| compound | space group | case | expt. | method | remark | result |
|---|---|---|---|---|---|---|
| CrSnMoO6 (chromium tin molybdenum oxide) | P4_2nm | - | - | r2SCAN+U | - | volume 11.1 Å³/atom |
| wurtzite silicon carbide | - | As incorporated on the Si sublattice (As_Si) | SiC (4H, P63mc): defect level below the conduction band = 0.0668 eV (for As, donor, hexagonal site), defect level below the conduction band = 127 meV, or 0.127 eV (for As, donor, cubic site) | HSE | further charges may be stable | transition level above valence band (+1/0) 3.11 eV; transition level below conduction band (+1/0) 0.05 eV |